Simulation summary

Task: estimate the DFT (r2SCAN) result for NbFeIrGa in F-43m.
Answer: CIE L* 76, CIELAB a* 2, CIELAB b* 0.00 and chroma C* 2